ScKS2 [P-3m1] was studied in DFT-PBEsol (remark: without LO-TO splitting), where its highest-frequency Γ mode without LO–TO splitting equals 338 cm^-1.